Ga1 O3 Si1 in P3̄1m / PBEsol / zero-frequency electronic refractive index (directional average): 1.885 / optical anisotropy Δn (ne − no): 0.083
As1 Ca2 Mg1 P1 in Cmc2₁ / PBEsol / zero-frequency electronic refractive index (directional average): 2.962